First-principles data

As<sub>3</sub>GaIn<sub>3</sub>P in Cm, no. 8
functional: PET-OMat-S (machine-learned potential)
cell volume: 437.3 Å³
number of formula units Z: 2
volume per atom: 27.33 Å³

Mg<sub>12</sub>Sc<sub>3</sub>Si in P2<sub>1</sub>/m, no. 11
functional: DFT (r2SCAN)
cell volume: 720.6 Å³
number of formula units Z: 2

Pb2ZrTiO6 in P4mm
functional: MACE-MPA-0 (machine-learned potential)
cell volume (10 atoms): 146.8 Å³
volume per atom: 14.68 Å³

trippkeite As<sub>2</sub>CuO<sub>4</sub>
functional: r²SCAN, at 300 K with vibrations
cell volume (28 atoms): 426.4 Å³
volume per atom: 15.23 Å³

AsCa<sub>2</sub>Cu<sub>2</sub>P in P-6m2, no. 187
functional: hybrid DFT (HSE06)
cell volume: 116.1 Å³
number of formula units Z: 1

Pd2RhSe2 in Ibam
functional: DFT (r2SCAN)
cell volume: 341.2 Å³
number of formula units Z: 4

wurtzite InAs in P63mc
functional: LAK
cell volume: 120.1 Å³
number of atoms in the cell: 4
volume per atom: 30.04 Å³

Al<sub>2</sub>Se<sub>4</sub>Te in I4/m, no. 87
functional: PBEsol+D3(BJ)
cell volume (Z = 2): 326.0 Å³

O<sub>24</sub>Rb<sub>4</sub>Si<sub>11</sub> in P-4, no. 81
functional: DFT (r2SCAN)
cell volume: 673.9 Å³
number of formula units Z: 1

CaP<sub>2</sub>Zn<sub>2</sub> in P-3m1, no. 164
functional: PET-OMAD-S (machine-learned potential)
cell volume (5 atoms): 92.51 Å³
volume per atom: 18.50 Å³

GeO<sub>4</sub>Si in Cmmm, no. 65
functional: SevenNet-0 (machine-learned potential)
cell volume: 106.4 Å³
number of formula units Z: 2

BaGa<sub>3</sub>In in I4mm, no. 107
functional: OFR2
cell volume: 238.4 Å³
number of atoms in the cell: 10